Computed values

| Crystal | Symmetry | Method | Result |
|---|---|---|---|
| MoW6Al | C2/m | PET-MAD-S 1.6 (machine-learned potential) | volume of the conventional unit cell 252.0 Å³; number of formula units Z 2 |
| ScAlN2 | R-3m | SevenNet-l3i5 (machine-learned potential) | volume of the conventional unit cell (hexagonal axes) 119.8 Å³; number of formula units Z 3 |
| Ga6SbIO14F2 | C2/m | r²SCAN | volume of the conventional unit cell (Z = 2) 503.5 Å³ |
| GdV | C2/m | r²SCAN | volume of the conventional unit cell (144 atoms) 3493 Å³; volume per atom 24.26 Å³ |
| Cu3Zn2Al8 | Cmmm | r²SCAN | volume of the conventional unit cell 405.6 Å³; number of atoms in the cell 26 |
| TiGe2O6 | C222 | rigid-ion Morse (force field) | volume of the conventional unit cell 320.0 Å³; number of atoms in the cell 18 |
| IrSn2 | I4/mcm | r²SCAN | volume of the conventional unit cell 239.1 Å³; number of atoms in the cell 12 |
| BOF (boron oxyfluoride) | Iba2 | r²SCAN+D4 | volume of the conventional unit cell 221.3 Å³; number of atoms in the cell 24 |
| rhombohedral perovskite rubidium germanium iodide | - | r²SCAN+rVV10 | volume of the conventional unit cell (hexagonal axes) 618.8 Å³; number of formula units Z 3 |
| HfZr2Ti3Nb3Pd3 | Cmm2 | PET-OMat-S (machine-learned potential) | volume of the conventional unit cell 432.0 Å³; number of formula units Z 2 |
| Ti4SnSiC2 | P-6m2 | r²SCAN | volume of the conventional unit cell 111.0 Å³; number of atoms in the cell 8 |
| LiIr2Ga | Fm-3m | PBE | volume of the conventional unit cell (Z = 4) 211.7 Å³ |